First-principles data

Bi2TeS5 [Cmcm] / r2SCAN+rVV10 / conduction-band mass along the layers 0.10 m_e / electron effective mass mn* (density of states) 0.82 m_e / NC (300 K) 1.9e+19 cm^-3 / energy separation to the next conduction band 0.21 eV / mh 0.55 m_e / hole effective mass parallel to the layers 0.40 m_e
Sr2PbI6 [C2/m] / r2SCAN+rVV10 / conduction-band mass along the layers 0.52 m_e / electron effective mass mn* (density of states) 1.8 m_e / NC (300 K) 5.8e+19 cm^-3 / energy separation to the next conduction band 0.68 eV / mh 1.6 m_e / hole effective mass parallel to the layers 1.5 m_e
Te2SO7 [Pmn2_1] / r2SCAN+rVV10 / conduction-band mass along the layers 0.66 m_e / electron effective mass mn* (density of states) 1.7 m_e / NC (300 K) 5.6e+19 cm^-3 / energy separation to the next conduction band 0.04 eV / mh 2.5 m_e / hole effective mass parallel to the layers 1.9 m_e
La4AuO4I3 [Amm2] / r2SCAN+rVV10 / conduction-band mass along the layers 0.75 m_e / electron effective mass mn* (density of states) 0.90 m_e / NC (300 K) 2.1e+19 cm^-3 / energy separation to the next conduction band 0.58 eV / mh 3.6 m_e / hole effective mass parallel to the layers 3.5 m_e
BaIn2ZrCl8 [P2/m] / r2SCAN+rVV10 / conduction-band mass along the layers 3.6 m_e / electron effective mass mn* (density of states) 3.3 m_e / NC (300 K) 1.5e+20 cm^-3 / energy separation to the next conduction band 0.05 eV / mh 1.1 m_e / hole effective mass parallel to the layers 0.92 m_e
SrTe2F10 [C2/c] / r2SCAN+rVV10 / conduction-band mass along the layers 1.1 m_e / electron effective mass mn* (density of states) 2.0 m_e / NC (300 K) 6.9e+19 cm^-3 / energy separation to the next conduction band 0.24 eV / mh 2.8 m_e / hole effective mass parallel to the layers 3.1 m_e
KTaH2Cl8 [P-1] / r2SCAN+rVV10 / conduction-band mass along the layers 5.2 m_e / electron effective mass mn* (density of states) 6.1 m_e / NC (300 K) 3.8e+20 cm^-3 / energy separation to the next conduction band 0.04 eV / mh 8.0 m_e / hole effective mass parallel to the layers 7.1 m_e
InHS [C2/m] / r2SCAN+rVV10 / conduction-band mass along the layers 0.26 m_e / electron effective mass mn* (density of states) 0.39 m_e / NC (300 K) 6.2e+18 cm^-3 / energy separation to the next conduction band 1.53 eV / mh 2.7 m_e / hole effective mass parallel to the layers 5.5 m_e
MgPaBr6 [C2/m] / r2SCAN+rVV10 / conduction-band mass along the layers 6.2 m_e / electron effective mass mn* (density of states) 11 m_e / NC (300 K) 9.1e+20 cm^-3 / energy of the next same-spin conduction band above the lowest conduction band 0.02 eV / separation between the spin-up and spin-down conduction band minima 0.47 eV / m*_DOS,h 22 m_e
CsPCl4 [C2/m] / r2SCAN+rVV10 / conduction-band mass along the layers 1.6 m_e / electron effective mass mn* (density of states) 2.6 m_e / NC (300 K) 1.1e+20 cm^-3 / energy separation to the next conduction band 0.05 eV / mh 5.4 m_e / hole effective mass parallel to the layers 6.7 m_e
Sn(OH)Br [C2/m] / r2SCAN+rVV10 / conduction-band mass along the layers 0.31 m_e / electron effective mass mn* (density of states) 0.64 m_e / NC (300 K) 1.3e+19 cm^-3 / energy separation to the next conduction band 0.24 eV / mh 0.87 m_e / hole effective mass parallel to the layers 0.67 m_e
magnesium hexafluoroarsenate (Mg(AsF6)2) [P-1] / r2SCAN+rVV10 / conduction-band mass along the layers 0.91 m_e / electron effective mass mn* (density of states) 0.92 m_e / NC (300 K) 2.2e+19 cm^-3 / energy separation to the next conduction band 0.78 eV / mh 27 m_e / hole effective mass parallel to the layers 23 m_e
CaMn5Br12 [C2/m] / r2SCAN+U+rVV10 / conduction-band mass along the layers 1.1 m_e / electron effective mass mn* (density of states) 3.7 m_e / NC (300 K) 1.8e+20 cm^-3 / energy of the next same-spin conduction band above the lowest conduction band 0.00 eV / separation between the spin-up and spin-down conduction band minima 0.12 eV / mh 2.7 m_e
Sb2AsP [Cm] / r2SCAN+rVV10 / conduction-band mass along the layers 1.1 m_e / electron effective mass mn* (density of states) 0.98 m_e / NC (300 K) 2.4e+19 cm^-3 / energy separation to the next conduction band 1.32 eV / mh 0.19 m_e / hole effective mass parallel to the layers 0.13 m_e
Ti3Sn5S12 [Pm] / r2SCAN+rVV10 / conduction-band mass along the layers 0.91 m_e / electron effective mass mn* (density of states) 2.3 m_e / NC (300 K) 9e+19 cm^-3 / energy separation to the next conduction band 0.01 eV / mh 0.77 m_e / hole effective mass parallel to the layers 1.1 m_e
LiTi2I6 [P-1] / r2SCAN+U+rVV10 / conduction-band mass along the layers 39 m_e / electron effective mass mn* (density of states) 10 m_e / NC (300 K) 8e+20 cm^-3 / energy of the next same-spin conduction band above the lowest conduction band 0.04 eV / mh 25 m_e / hole effective mass parallel to the layers 22 m_e
CaHg2Cl6 [P-1] / r2SCAN+rVV10 / conduction-band mass along the layers 0.59 m_e / electron effective mass mn* (density of states) 0.60 m_e / NC (300 K) 1.2e+19 cm^-3 / energy separation to the next conduction band 0.50 eV / mh 1.7 m_e / hole effective mass parallel to the layers 1.3 m_e
AuGeF6 [P-1] / r2SCAN+rVV10 / conduction-band mass along the layers 30 m_e / electron effective mass mn* (density of states) 24 m_e / NC (300 K) 2.9e+21 cm^-3 / energy of the next same-spin conduction band above the lowest conduction band 1.57 eV / m*_DOS,h 29 m_e / valence band effective density of states Nv at room temperature 3.9e+21 cm^-3
NbSe2Cl2 [P-1] / r2SCAN+rVV10 / conduction-band mass along the layers 1.2 m_e / electron effective mass mn* (density of states) 3.9 m_e / NC (300 K) 2e+20 cm^-3 / energy separation to the next conduction band 0.63 eV / mh 2.6 m_e / hole effective mass parallel to the layers 4.3 m_e
magnesium molybdate (MgMoO4) [C2/c] / r2SCAN+rVV10 / conduction-band mass along the layers 2.5 m_e / electron effective mass mn* (density of states) 2.7 m_e / NC (300 K) 1.1e+20 cm^-3 / energy separation to the next conduction band 0.36 eV / mh 1.6 m_e / hole effective mass parallel to the layers 1.1 m_e